Ta₂Zn₂O₇ [No. 12] / DFT-PBE / unit-cell volume: 306.9 Å³ / number of atoms in the cell: 22
monoclinic zirconium dioxide [No. 14] / DFT-PBEsol / volume of the conventional unit cell: 139.8 Å³ / number of formula units Z: 4
PbCu2SiTe4 [P3121] / DFT-r2SCAN / unit-cell volume: 702.5 Å³ / number of atoms in the cell: 24
vanadium disulfide [No. 164] / rev-vdW-DF2 / conventional cell volume: 50.00 Å³ / number of formula units Z: 1
Ta5Ti6NbAl12 [I4/mmm] / PET-OMAD-S (machine-learned potential) / unit cell volume (48 atoms): 771.2 Å³
AlGa₂La₆ [No. 71] / DFT-r2SCAN / cell volume V: 1150 Å³ / number of formula units Z: 4 / volume per atom: 31.95 Å³
Ni4Ge5Te3 [P-1] / DFT-r2SCAN / unit cell volume (24 atoms): 433.0 Å³ / volume per atom: 18.04 Å³
BeS₂ [No. 122] / DFT-r2SCAN / cell volume (Z = 8): 412.8 Å³ / volume per atom: 17.20 Å³
PtRhRu₂ [No. 156] / MACE-MPA-0 (machine-learned potential) / volume of the unit cell (8 atoms): 114.8 Å³
Pt₈Ti [No. 139] / EAM (force field) / unit-cell volume: 274.2 Å³ / number of atoms in the cell: 18
ZnIn2 [I4/mcm] / DFT-HSE06 / volume of the conventional unit cell: 271.5 Å³ / number of formula units Z: 4 / volume per atom: 22.63 Å³
Ti2GaC [R-3m] / PET-MAD-S 1.6 (machine-learned potential) / unit cell volume (hexagonal axes): 163.5 Å³ / number of formula units Z: 3
In₂ZnLaMg [No. 107] / vdW-DF3-opt1 / conventional cell volume (Z = 2): 236.8 Å³ / volume per atom: 23.68 Å³
AlGaO₃ [No. 155] / SevenNet-0 (machine-learned potential) / unit cell volume (hexagonal axes, 30 atoms): 282.3 Å³
MoRu₂Ge₂Si₄ [No. 8] / PET-OMAD-S (machine-learned potential) / cell volume V (Z = 2): 251.7 Å³
Y₂S₂Te [No. 164] / DFT-PBEsol / volume of the conventional unit cell: 128.0 Å³ / number of atoms in the cell: 5